{"formula": "cubic Y6Mg23Zn", "sg": "Fm-3m, cubic", "xc": "DFT (r2SCAN)", "real part ε1 of the complex permittivity for 633 nm light": -11, "imaginary part of the dielectric constant at a wavelength of 633 nm": 21}
{"formula": "orthorhombic Y3Cu3Ga8", "sg": "Immm, orthorhombic", "xc": "DFT (r2SCAN)", "real part ε1 of the complex permittivity for 633 nm light": -0.69, "imaginary part of the dielectric constant at a wavelength of 633 nm": 30}
{"formula": "orthorhombic VMoRuPt", "sg": "Pmmm, orthorhombic", "xc": "DFT (r2SCAN)", "real part ε1 of the complex permittivity for 633 nm light": -2.5, "imaginary part of the dielectric constant at a wavelength of 633 nm": 38}
{"formula": "orthorhombic RbYbHfF7", "sg": "Cmcm, orthorhombic", "xc": "DFT (r2SCAN)", "real part ε1 of the complex permittivity for 633 nm light": 2.2, "imaginary part of the dielectric constant at a wavelength of 633 nm": 0.07}
{"formula": "D03 Fe3Ge", "xc": "DFT (r2SCAN)", "real part ε1 of the complex permittivity for 633 nm light": -5.7, "imaginary part of the dielectric constant at a wavelength of 633 nm": 25}
{"formula": "orthorhombic V4Cr3Ni", "sg": "Pmmm, orthorhombic", "xc": "DFT (r2SCAN)", "real part ε1 of the complex permittivity for 633 nm light": 12, "imaginary part of the dielectric constant at a wavelength of 633 nm": 24}
{"formula": "hexagonal UTaB4", "sg": "P6/mmm, hexagonal", "xc": "DFT (r2SCAN)", "imaginary part of the dielectric constant at a wavelength of 633 nm": 27}
{"formula": "tetragonal YSc2GeC", "sg": "P4/mmm, tetragonal", "xc": "DFT (r2SCAN)", "real part ε1 of the complex permittivity for 633 nm light": 7.0, "imaginary part of the dielectric constant at a wavelength of 633 nm": 15}
{"formula": "orthorhombic VW3Mo8", "sg": "Immm, orthorhombic", "xc": "DFT (r2SCAN)", "real part ε1 of the complex permittivity for 633 nm light": 0.33, "imaginary part of the dielectric constant at a wavelength of 633 nm": 28}
{"formula": "orthorhombic CaAl", "sg": "Cmcm, orthorhombic", "xc": "DFT (r2SCAN)", "real part ε1 of the complex permittivity for 633 nm light": -5.0, "imaginary part of the dielectric constant at a wavelength of 633 nm": 14}
{"formula": "tetragonal Ca2Pd4AgAs3", "sg": "P-4m2, tetragonal", "xc": "DFT (r2SCAN)", "real part ε1 of the complex permittivity for 633 nm light": -5.0, "imaginary part of the dielectric constant at a wavelength of 633 nm": 13}
{"formula": "rhombohedral Mg3Ag4Al", "sg": "R-3m, rhombohedral", "xc": "DFT (r2SCAN)", "real part ε1 of the complex permittivity for 633 nm light": -3.0, "imaginary part of the dielectric constant at a wavelength of 633 nm": 22}
{"formula": "cubic Y3Ni6Si2", "sg": "Im-3m, cubic", "xc": "DFT (r2SCAN)", "real part ε1 of the complex permittivity for 633 nm light": -12, "imaginary part of the dielectric constant at a wavelength of 633 nm": 26}
{"formula": "trigonal Sc3Au4Zn2Ga2", "sg": "P-3m1, trigonal", "xc": "DFT (r2SCAN)", "real part ε1 of the complex permittivity for 633 nm light": -3.1, "imaginary part of the dielectric constant at a wavelength of 633 nm": 17}
{"formula": "Mg14AlSi", "sg": "Amm2", "xc": "DFT (r2SCAN)", "real part ε1 of the complex permittivity for 633 nm light": -32, "imaginary part of the dielectric constant at a wavelength of 633 nm": 15}
{"formula": "La6P5Te", "sg": "C2/m", "xc": "r²SCAN+rVV10", "real part ε1 of the complex permittivity for 633 nm light": 9.4, "imaginary part of the dielectric constant at a wavelength of 633 nm": 7.4}
{"formula": "tetragonal ScPdSn2", "sg": "P4/mmm, tetragonal", "xc": "DFT (r2SCAN)", "real part ε1 of the complex permittivity for 633 nm light": -3.9, "imaginary part of the dielectric constant at a wavelength of 633 nm": 23}
{"formula": "tetragonal Ca4InO5", "sg": "I4/m, tetragonal", "xc": "DFT (r2SCAN)", "real part ε1 of the complex permittivity for 633 nm light": 3.3, "imaginary part of the dielectric constant at a wavelength of 633 nm": 0.07}
{"formula": "cubic lanthanum dihydride", "xc": "DFT (r2SCAN)", "real part ε1 of the complex permittivity for 633 nm light": 3.9, "imaginary part of the dielectric constant at a wavelength of 633 nm": 11}
{"formula": "MnCo2ZnC", "sg": "P4/mmm", "xc": "DFT (r2SCAN)", "real part ε1 of the complex permittivity for 633 nm light": 5.7, "imaginary part of the dielectric constant at a wavelength of 633 nm": 17}
{"formula": "tetragonal Nb2VRu5B2", "sg": "P4/mbm, tetragonal", "xc": "DFT (r2SCAN)", "real part ε1 of the complex permittivity for 633 nm light": 27, "imaginary part of the dielectric constant at a wavelength of 633 nm": 33}
{"formula": "monoclinic Rb2Tl2Te3", "sg": "C2/m, monoclinic", "xc": "r²SCAN+rVV10", "real part ε1 of the complex permittivity for 633 nm light": 3.1, "imaginary part of the dielectric constant at a wavelength of 633 nm": 3.6}
{"formula": "tetragonal YCu2GeSi", "sg": "I4mm, tetragonal", "xc": "DFT (r2SCAN)", "real part ε1 of the complex permittivity for 633 nm light": -0.15, "imaginary part of the dielectric constant at a wavelength of 633 nm": 18}
{"formula": "Ta2W3Mo2", "sg": "R-3m", "xc": "DFT (r2SCAN)", "real part ε1 of the complex permittivity for 633 nm light": -1.9, "imaginary part of the dielectric constant at a wavelength of 633 nm": 26}